Simulation summary

DFT (r2SCAN) run on rhombohedral GaCoRuMn (space group R3m, #160) (remark: doubtful) finished: volume of the unit cell (hexagonal axes) = 152.3 Å³, number of atoms in the cell = 12, volume per atom = 12.69 Å³
PET-MAD-S 1.6 (machine-learned potential) run on orthorhombic SnV2Zr2Ge (space group Imma, #74) finished: volume of the unit cell = 442.0 Å³, number of formula units Z = 4, volume per atom = 18.42 Å³
rev-vdW-DF2 run on tetragonal mercury(I) iodide (HgI) (space group I4/mmm, #139) finished: volume of the unit cell (8 atoms) = 285.0 Å³, volume per atom = 35.62 Å³
DFT (PBEsol) run on monoclinic strontium dicarbide (SrC2) (space group C2/m, #12) finished: volume of the unit cell = 224.5 Å³, number of formula units Z = 4, volume per atom = 18.71 Å³
GAM run on tetragonal ZnHg3Te4 (space group I-42m, #121) finished: volume of the unit cell = 596.8 Å³, number of formula units Z = 2, volume per atom = 37.30 Å³
r2SCAN+rVV10 run on orthorhombic Fe3LiK2P4 (space group Ibam, #72) finished: volume of the unit cell = 792.4 Å³, number of formula units Z = 4, volume per atom = 19.81 Å³
DFT (r2SCAN) run on orthorhombic Ga2CoLa (space group Cmcm, #63) finished: volume of the unit cell = 299.4 Å³, number of atoms in the cell = 16
DFT (PBEsol) run on orthorhombic InCa2Sb (space group Amm2, #38) finished: volume of the unit cell (8 atoms) = 234.3 Å³
DFT-LDA run on orthorhombic Mo3Ta2W (space group Cmm2, #35) finished: volume of the unit cell = 190.2 Å³, number of atoms in the cell = 12
DFT-LDA run on hexagonal Ag3CuCo4 (space group P-6m2, #187) finished: volume of the unit cell = 100.9 Å³, number of atoms in the cell = 8, volume per atom = 12.61 Å³
r2SCAN+rVV10 run on zincblende manganese monosulfide finished: volume of the unit cell = 167.8 Å³, number of atoms in the cell = 8
PET-OMat-S (machine-learned potential) run on NaCl-type mercuric sulfide finished: volume of the unit cell = 173.7 Å³, number of formula units Z = 4